Simulation summary

[RPA@r2SCAN] MoRh [R-3m]: relative energy vs. the Pmma polymorph = 186.6 meV atom⁻¹